Calculations on Mo5N6 [P63/mcm] with r2SCAN yield a resistivity times mean free path along worst axis of 78.0 ×10⁻¹⁶ Ω m².

With r2SCAN, we obtain for CuPd5Fe4 [P4/mmm] a resistivity times mean free path along worst axis of 12.9 ×10⁻¹⁶ Ω m² and a spin polarisation of current of 48 %.

Calculations on BiSnRh2Sr [P4/nmm] with r2SCAN yield a resistivity times mean free path along worst axis of 28.6 ×10⁻¹⁶ Ω m².

With r2SCAN, we obtain for Sn6V6Nb [P6/mmm] a resistivity times mean free path along worst axis of 31.7 ×10⁻¹⁶ Ω m² and a spin polarisation of current of 11 %.

Calculations on Au3LaGe2 [C2/m] with r2SCAN yield a resistivity times mean free path along worst axis of 50.8 ×10⁻¹⁶ Ω m².

Calculations on VAmSrO4 [I4mm] with r2SCAN+U yield a resistivity times mean free path along worst axis of 396 ×10⁻¹⁶ Ω m² and a spin polarisation of current of 100 %.

Calculations on Pd15NiFe4 [P4/mmm] with r2SCAN yield a resistivity times mean free path along worst axis of 15.5 ×10⁻¹⁶ Ω m² and a spin polarisation of current of 68 %.

With r2SCAN, we obtain for Ni14FeSb [P4/mmm] a resistivity times mean free path along worst axis of 10.6 ×10⁻¹⁶ Ω m² and a spin polarisation of current of 60 %.

With r2SCAN, we obtain for Mg2Pt3Al [Cmmm] a resistivity times mean free path along worst axis of 18.6 ×10⁻¹⁶ Ω m².

Calculations on RhScSb2 [P-3m1] with r2SCAN yield a resistivity times mean free path along worst axis of 26.6 ×10⁻¹⁶ Ω m².

Calculations on Zn4La2CaSi4 [Immm] with r2SCAN yield a resistivity times mean free path along worst axis of 56.3 ×10⁻¹⁶ Ω m².

With r2SCAN, we obtain for Ti3MnS6 [R-3] a resistivity times mean free path along worst axis of 80.7 ×10⁻¹⁶ Ω m² and a spin polarisation of current of -65 %.

Calculations on Zn2LaBa [P4/mmm] with r2SCAN yield a resistivity times mean free path along worst axis of 26.3 ×10⁻¹⁶ Ω m² and a spin polarisation of current of -12 %.

Calculations on ZrNi3P2 [C2/m] with r2SCAN yield a resistivity times mean free path along worst axis of 28.1 ×10⁻¹⁶ Ω m².

Calculations on ZnNi2Ca8 [Cm] with r2SCAN yield a resistivity times mean free path along worst axis of 34.6 ×10⁻¹⁶ Ω m².

With r2SCAN, we obtain for Y2NiRh [Amm2] a resistivity times mean free path along worst axis of 22.0 ×10⁻¹⁶ Ω m².

With r2SCAN, we obtain for Sn7In5 [Pmm2] a resistivity times mean free path along worst axis of 12.7 ×10⁻¹⁶ Ω m².

With r2SCAN, we obtain for BaYIn2 [P4/mmm] a resistivity times mean free path along worst axis of 31.0 ×10⁻¹⁶ Ω m².

With r2SCAN, we obtain for MgSc2La [Immm] a resistivity times mean free path along worst axis of 86.6 ×10⁻¹⁶ Ω m².

With r2SCAN, we obtain for PtSc3Si3 [Pnma] a resistivity times mean free path along worst axis of 38.9 ×10⁻¹⁶ Ω m².

With r2SCAN, we obtain for HfNi9Al2 [P4/mmm] a resistivity times mean free path along worst axis of 27.5 ×10⁻¹⁶ Ω m² and a spin polarisation of current of 6 %.

Calculations on Y8Si3Te3Se [R-3m] with r2SCAN+rVV10 yield a resistivity times mean free path along worst axis of 50.9 ×10⁻¹⁶ Ω m².

Calculations on IrRhMg4Ge2 [P-6m2] with r2SCAN yield a resistivity times mean free path along worst axis of 114 ×10⁻¹⁶ Ω m².

With r2SCAN, we obtain for Ir3RhLa2As4 [P-4m2] a resistivity times mean free path along worst axis of 38.6 ×10⁻¹⁶ Ω m² and a spin polarisation of current of 2 %.